SnU [No. 221] was studied in LDA (remark: doubtful: it includes the strain energy of another functional's geometry), where its energy relative to the P4/mmm phase equals 228.5 meV per atom. Na4OAt2 [No. 139] was studied in r2SCAN+rVV10, where its m_h (∥ ab) equals 4.5 mₑ and its c-axis hole mass m_h,c equals 8.0 mₑ. Within HSE06, Li4HfVO6 [C2] is found to have a theoretical minimum vertical gap between the valence and conduction bands of 3.12 eV and a theoretical E_g^SOC of 3.07 eV. Within r2SCAN, NiEu2H6 [No. 139] is found to have an unsigned quadrupole coupling constant (QCC) of Ni of 5.46 MHz and a highest nuclear quadrupole resonance frequency of nickel of 2.73 MHz. Ga2Zn8Ag [No. 12] was studied in r2SCAN, where its plasma frequency equals 5.81 eV, its root-mean-square Fermi velocity equals 9.80 ×10⁵ m/s, its ρλ equals 15.5 ×10⁻¹⁶ Ω m², its ω_p,min equals 4.85 eV, its largest principal plasma frequency equals 7.03 eV and its ρλ product along the best axis equals 11.2 ×10⁻¹⁶ Ω m². Within r2SCAN, Ga2In2Zn [No. 166] is found to have an interband contribution to ε_2 at 0.5 eV of 147, an interband contribution to ε_2 at 0.75 eV of 103, an interband contribution to ε_2 at 1 eV of 66, an interband contribution to ε_2 at 1.25 eV of 56, an interband contribution to ε_2 at 1.5 eV of 37 and an interband contribution to ε_2 at 2 eV of 16. Within HSE06, Si on the O site (SiO) in a-Al2O3 (remark: this method missed its lab check; a learned potential made the glass) is found to have a 1σ site-to-site variation in the vertical trap level above E_V, charge state change +1 to +2 of 0.57 eV, a 1σ site-to-site variation in the vertical trap level above E_V, charge state change +1 to 0 of 0.56 eV, a 1σ site-to-site variation in the vertical trap level above E_V, charge state change 0 to +1 of 0.47 eV, a 1σ site-to-site variation in the vertical trap level above E_V, charge state change -1 to 0 of 0.52 eV and a 1σ site-to-site variation in the vertical trap level above E_V, charge state change -2 to -1 of 0.24 eV. Within r2SCAN shifted to the HSE06 gap, NpNdBaO6 [No. 163] is found to have a n_o(589 nm) of 2.08 and a RI at 589 nm (along c) of 1.93. a CdN4H12B6O10(100) slab [No. 43] (top layer O (out of CdN2O2), then B (out of NH3BO), O, B, a half-occupied layer of H, a half-occupied layer of O, a half-occupied layer of H, NH3O (out of NH3BO), HB, CdN2O (out of CdN2O2) and HB, from the bulk band edges) was studied in HSE06, where its surface ionization potential equals 8.3 eV. Within r2SCANh, MnCa8Ge7O24 [No. 2] is found to have a theoretical band gap of 3.4 eV. AgNiSr2 [No. 38] was studied in r2SCAN, where its theoretical band gap equals 0.0 eV. Within DD-PBE0, NaCuSe [Cmcm] (at 6 GPa) is found to have a theoretical band gap of 2.3 eV. Pd3Si [No. 82] was studied in r2SCAN, where its first-neighbor distance r(Pd–Si) equals 2.41 Å. Ga3PtTa2 [No. 194] was studied in r2SCAN, where its atomic volume equals 15 Å³/atom. Within r2SCAN, Ir3Ta2Mg2 [No. 166] is found to have an unscreened Drude plasma frequency ħω_p of 3.66 eV, a minimum Drude plasma frequency over polarization directions of 3.15 eV, a first (lowest) plasmon energy of 16.71 eV, a fraction of incident sunlight absorbed by an opaque specimen of 53 %, a visible light transmittance of a 10 nm film of 24 % and a spectral extent of optical hyperbolicity of 0.00 eV. Within r2SCAN+SOC, AuCuS4 [No. 13] (remark: The undoped crystal's own electrons and holes change the coefficient by 10 μV/K or more up to 10¹⁸ per cm³ at 300 K, up to 10¹⁹ at 600 K and up to 10²⁰ at 900 K, and the second set's often at heavier doping and lower temperature too. Those values, of which some even have their sign reversed, hang on the gap, and on giving electrons and holes the same relaxation time. r2SCAN usually makes a gap too narrow. HSE06 gives these bands a gap of 0.71 eV) is found to have an intrinsic Seebeck coefficient along the direction of highest electrical conductivity at 300 K of -196 uV/K, an intrinsic Seebeck coefficient along the direction of highest electrical conductivity at 600 K of -95 uV/K, an intrinsic Seebeck coefficient along the direction of highest electrical conductivity at 900 K of -35 uV/K, an intrinsic S at T = 300 K along the principal axis with the second-largest σ of 89 uV/K, an intrinsic S at T = 600 K along the principal axis with the second-largest σ of -34 uV/K and an intrinsic S at T = 900 K along the principal axis with the second-largest σ of -41 uV/K. Within PBEsol, CdBe5Te6 [No. 157] is found to have a formation energy per atom of -0.3 eV/atom. Within r2SCANh, Ca2SnC6O6N6 [R-3] is found to have a magnetization M of 0.0 μ_B/atom. AuPd2Ti [No. 59] was studied in r2SCAN, where its Ti 3d projected DOS at the Fermi level (states/eV per Ti atom) equals 1.09, its Pd 4d projected DOS at the Fermi level (states/eV per Pd atom) equals 0.17 and its Au 5d projected DOS at the Fermi level (states/eV per Au atom) equals 0.097. Within EV93, a neutral vacant Sb site (VSb) (next to 10 Zr) in MnZr10Sb5 [No. 5] (simulation box of 32 atoms) is found to have a density of states within about 0.4 eV of the Fermi energy of 0.931 states/eV per atom, an electron spin polarization in an energy window around E_F of 3.70 %, a total magnetic moment per cell of 4.697 μB and a maximum local spin moment of 3.008 μB. SnYbRa2O6 [No. 225] was studied in r2SCAN, where its first-neighbor distance r(Sn–O) equals 2.08 Å, its first-neighbor distance r(Yb–O) equals 2.17 Å and its first-neighbor distance r(Ra–O) equals 3.01 Å. Within HSE06+SOC, the Zn0.875Mg0.125Se0.9375Te0.0625–GaAs0.75P0.125Sb0.125 heterointerface on Ge(110) is found to have a ΔE_v (Zn0.875Mg0.125Se0.9375Te0.0625 relative to GaAs0.75P0.125Sb0.125) of -1.047 eV, a theoretical band gap of Zn0.875Mg0.125Se0.9375Te0.0625 of 2.267 eV and a theoretical band gap of GaAs0.75P0.125Sb0.125 of 1.197 eV. Sc8SbTe3 [Pm] was studied in r2SCAN, where its magnetisation μ_0M equals 0.039 T and its spin polarization at E_F equals 11 %. Within r2SCAN+rVV10, the cubic ZnS(110)/zinc-blende BN(100) interface, coincidence cell 2 is found to have a work of separation of 1.19 J/m², a shortest interfacial contact distance of 1.81 Å and a dipole-induced potential shift at the interface of 0.763 eV. Within r2SCAN+rVV10, GdBi [Fm-3m] is found to have a centroid of the occupied Bi 6p PDOS (E_F = 0) of -2.16 eV. Ga3In2SbAs4 [No. 160] was studied in PBEsol, where its atomic volume equals 26 Å³/atom. Within r2SCAN, Zr2Au6Al [C2/m] is found to have an EFG tensor eigenvalue V_zz for Zr of -3.73 ×10²¹ V/m², a η of the EFG at Zr of 0.86, an unsigned quadrupole coupling constant (QCC) of Zr of 15.9 MHz, a highest nuclear quadrupole resonance frequency of zirconium of 4.30 MHz, an EFG tensor eigenvalue V_zz for Al of -0.75 ×10²¹ V/m² and a η of the EFG at Al of 0.36. potassium tetrathiophosphate [No. 62] was studied in r2SCAN+rVV10, where its dE_g/dP equals 80.8 meV/GPa, its theoretical band gap volume deformation potential equals -1.80 eV, its theoretical direct-gap volume deformation potential a_V equals -1.80 eV and its bulk modulus B equals 22.2 GPa. Cd2MgSSe2 [No. 156] was studied in r2SCAN (remark: without LO-TO splitting), where its highest-frequency Γ mode without LO–TO splitting equals 280 cm-1. AlGa4As5 [No. 82] was studied in r2SCAN, where its density ρ equals 4.960 g/cc, its average distance from each atom to its closest neighbor equals 2.455 Å, its a-axis lattice constant equals 8.965 Å, its unit-cell edge length c equals 5.670 Å and its average bond length from As to its 4 closest atoms equals 2.455 Å. Within r2SCAN, the (11-26) surface of RbPbNb3WO12 [R3m] (remark: perhaps lowered by a distortion) is found to have a γ_surf of 0.7 J/m². Within r2SCAN+rVV10, Rh2Mn2S5 [No. 15] is found to have a formation energy per atom of -0.8 eV/atom.